Calculated properties

At the r2SCAN+U level, Tl2Ca11Co3(SeO3)16 (C2, no. 5) shows a density of 3.79 g/cm³ and an energy above competing phases of 23 meV/atom.